Calculated properties

HSE06 hybrid DFT predicts that vacancy-assisted diffusion of substitutional Ti on Ga sites in gallium arsenide (2- charge state) has a 3D migration energy barrier Em of 1.87 eV and a maximum E_saddle among steps that move the dopant of 0.81 eV.
r2SCAN meta-GGA gives magnesium aluminate [Imma] a bulk-to-shear modulus ratio of 1.61, a P-wave velocity VP of 10.3 km/s, a S-wave velocity VS of 6.00 km/s, an average elastic wave velocity vm of 6.65 km/s, a ΘD of 943 K and a minimum phonon thermal conductivity of 2.8 W/(m K). In experiments on MgAl2O4 (Fd-3m), the transverse speed of sound is 5.5 km/s (300 K, isotropic average from single-crystal moduli). In experiments on MgAl2O4 (spinel, Fd-3m), the longitudinal speed of sound is 9730 m/s (polycrystal) and the Debye temperature is 862 K (single crystal, 298 K, from elastic constants, natural, ordered).
r2SCAN meta-GGA predicts that Ca2ZrTiAs4 [P2/m] has a G-modulus of 49.3 GPa, a Young's modulus of 122 GPa, a Poisson ratio (ν) of 0.24, a mass per unit volume of 4.86 g/cm3, a bulk modulus B of 77.0 GPa and a universal anisotropy index A^U of 0.77.
HSE06 hybrid DFT gives AgCd2ZnF8 [P-1] a calculated smallest direct gap of 2.90 eV.
r2SCAN+rVV10 gives a film of PtSi (100) on fcc Co (110) a W_sep of 4.05 J/m², a shortest interfacial contact distance of 2.21 Å and a ΔΦ (film relative to the substrate) of 0.55 eV.
r2SCAN+rVV10 predicts that SrBiSe2F [P4/nmm] has a number of 2p electrons per fluorine atom in filled states of 5.8 and a band center ε_2p − E_VBM of occupied F states of -4.64 eV.
r2SCAN meta-GGA gives CuInZrS3 [Cmcm] a high-frequency dielectric constant ε∞ of 11.2, a refraction index of 3.34, a n_max − n_min of 0.291, a normal-incidence reflectance below the band gap of 0.291, an αe of 23.4 Å³ per formula unit and a largest ωLO among the polar modes of 328 1/cm.
TM gives PtSi4C4Sn [P3m1] ((11-20) biaxial strain, ε = +1.5%) a density of states N(E) averaged over approximately EF ± 0.2 eV of 0.168 states/eV per atom, an elastic strain energy of 6.818 meV/atom and a mean in-plane stress (negative in compression) of 5.975 GPa.